According to r²SCAN+U+rVV10, TlTi₂Cl₈ in P-1 has a D(EF) with spin-orbit interaction of 0.83 per eV per atom.

According to DFT (r2SCAN), helium diffusing interstitially in titanium(IV) carbide in Fm-3m (rock-salt) has a 3D migration barrier of 0.44 eV.